1. LiTiNO (Pmmn): PBEsol volume of the unit cell 71.54 Å³, number of formula units Z 2, volume per atom 8.942 Å³
2. TiTa3Si2C6 (P3m1): PBEsol cell volume 151.1 Å³, number of formula units Z 1